r2SCAN+U predicts that CaMnTeO6 [P-31c] has a volume of 12.4 Å³/atom.
r2SCAN gives ZrFe4Sb [#216] a field gradient Vzz (Zr) of 0.00 ×10²¹ V/m², a field gradient Vzz (Fe) of -9.94 ×10²¹ V/m², a field gradient's asymmetry (Fe) of 0.00 and a field gradient Vzz (Sb) of 0.00 ×10²¹ V/m².
r2SCAN predicts that Mg2HfPd9 [P4/mmm] has a colour CIELAB (L*) of 83, a colour CIELAB (a*) of -7, a colour CIELAB (b*) of -2 and a colour CIELAB (C*) of 7.
r2SCAN+rVV10 predicts that K2HoYSe4 [P2/m] has an electron mass (along b) of 0.48 m_e, an electron mass (at 4° from a) of 0.49 m_e and an electron mass (at 4° from the normal to the ab plane) of 0.74 m_e.
r2SCAN predicts that ZnBe3Te4 [#215] (remark: signs depend on the cell's orientation) has an electrons' part of the Pockels coefficient (r41) of -1.25 pm/V.
r2SCAN+U predicts that RbCoF4 [P-1] has a quadrupole coupling size (Co) of 196 MHz and a highest NQR line (Co) of 41.8 MHz.
r2SCAN + spin-orbit coupling gives VPd3Pt4 [I4/mmm] an orbital moments (spins along [110], V) of 0.066 μB and an orbital moments (spins along [1 −1 0], V) of 0.070 μB.
r2SCAN + spin-orbit coupling predicts that electron transport in Dion–Jacobson RbSr2Nb3O10 has a highest power factor over relaxation time (300 K) of 3.9 ×10¹⁰ W/(m K² s), a highest power factor over relaxation time (600 K) of 7.5 ×10¹⁰ W/(m K² s) and a highest power factor over relaxation time (900 K) of 12 ×10¹⁰ W/(m K² s).
r2SCAN+SOC predicts that a neutral native Zn interstitial (Zn_{i}) in Ba3Mg2Zn [#123] (24-atom supercell, elemental reference states) (remark: doubtful: it includes the strain energy of another functional's geometry) has a formation energy of 0.31 eV.
r2SCAN predicts that Nb3V2W2 [#12] has a unscreened plasma energy of free electrons of 6.20 eV, a least unscreened plasma energy over polarisations of 5.02 eV, a lowest plasmon of 22.38 eV, a plasmonic quality −ε1/ε2 at 633 nm of 0.11, a sunlight absorbed by an opaque piece of 34 % and a daylight through a 10 nm film of 18 %.
r2SCAN gives SmFe4P12 [Im-3] an absorption of a small sphere in water (400 to 700 nm) of 5.2 μm²/μm³ and an absorption of a small sphere in water (700 to 1350 nm) of 0.86 μm²/μm³.
r2SCAN gives anglesite (PbSO4) a nearest neighbours (S–O) of 1.46 Å and a nearest neighbours (Pb–O) of 2.59 Å.